Simulation summary

non-crystalline aluminum silicon oxynitride (Si/(Al+Si) = 0.44, N/(N+O) = 0.05) / r2SCAN+rVV10 (remark: a learned potential made the glass; this method failed its lab check; its conductivities tend to be low) / Allen-Feldman thermal conductivity (600 K) 1.38 W/(m K)
RuGe₂ (C2/m), pressure: 20 GPa / HSE06 / lowest optical phonon at the zone centre (negative if imaginary) 149.5 cm⁻¹
Ca₅Pt₂Sn (I4/mcm) / r²SCAN / interband ε2 (3 eV) 6.8 / interband ε2 (5 eV) 4.7
Ti2Nb3Al (P-3m1), (01-11) surface / r²SCAN / surface energy 2.31 J/m2
Ag₂B₂STe₂Se (C2) / TPSSh / calculated band gap 1.43 eV
FePdO₄ (I4₁md) / r2SCAN+U / plasma frequency 1.29 eV / rms Fermi velocity 1.83 ×10⁵ m/s / resistivity times mean free path 62.3 ×10⁻¹⁶ Ω m² / lowest plasma frequency 0.95 eV / highest plasma frequency 1.43 eV / resistivity times mean free path along best axis 54.5 ×10⁻¹⁶ Ω m²
Ca₂SiO₄ (Pbam) / vdW-DF3-opt1 / mean electron mass 0.50 m_e
LuBiO₄ (P2₁/c) / r²SCAN / quadrupole coupling size (Bi) 136 MHz / highest NQR line (Bi) 22.4 MHz
MgMoO₄ (Cmcm), hole-type charge carriers / r2SCAN with spin–orbit coupling / highest power factor over relaxation time (300 K) 7.0 ×10¹⁰ W/(m K² s) / highest power factor over relaxation time (600 K) 18 ×10¹⁰ W/(m K² s) / highest power factor over relaxation time (900 K) 27 ×10¹⁰ W/(m K² s)
InSc₂AlSb₄ (R3m) / HISS / calculated band gap 1.20 eV
K₂PdCl₄ (P4/mmm) / r2SCAN+rVV10 and r2SCAN / strongest infrared line 326 cm-1 / strongest infrared line's intensity 158 km/mol / total infrared intensity 468 km/mol / highest polar longitudinal frequency 338 cm-1
monoclinic zinc pyrovanadate (021)/cubic lanthanum hafnate (110) junction / r2SCAN+rVV10 / work of separation 0.822 J/m² / shortest distance across 1.88 Å / interface dipole 1.32 eV
TaMoSe₄, neutral Mo antisite on the Ta site in a sheet, supercell of 36 atoms / HSE06 / density of states within about 0.4 eV of the Fermi level 0.307 states/eV per atom
half-Heusler ZrNiSn (F-43m), As on Sn's site, in the growth that favours it most / r2SCAN with HSE06 band edges (remark: further charges may be stable) / formation energy with Fermi level in mid gap -0.06 eV
KAgReBr₃Cl₃ (P1) / HSE06 / energy of formation -0.94 eV/atom
NbNi6Sb (Pmm2), 121Sb Mössbauer spectrum / r²SCAN / isomer shift against InSb (Sb) 3.98 mm/s / quadrupole coupling (Sb) -0.66 mm/s / field gradient Vzz (Sb) 1.50 ×10²¹ V/m² / field gradient's asymmetry (Sb) 0.34